According to r2SCAN, the (01-12) face of Hf-Zr-Fe compound Hf2ZrFe9 (R-3m, no. 166) has a surface energy σ of 2.50 J/m².
At the r2SCAN level, the (122) surface of Ni3Pt13 (Amm2) shows a surface energy σ of 1.87 J/m².
At the r²SCAN+rVV10 level, a (110)-oriented vacancy-ordered double perovskite Cs2SnCl6 surface (top layer 2 Cl, then Cs2SnCl2) shows a surface energy σ of 0.21 J/m².
At the r2SCAN level, the (130) face of Sc-Cu-Ga compound Sc2Cu5Ga3 (Cmc2_1, no. 36) shows a surface energy σ of 1.60 J/m².